Calculated properties

With r²SCAN, we obtain for TbCu3Fe4O12 (Im-3) a Neel temperature without 4f moments of 605 K, a mean field temperature without 4f moments of 836 K, a Curie Weiss temperature without 4f moments of -874 K, a magnon bandwidth of 99 meV and a fastest magnon speed of 31 km/s.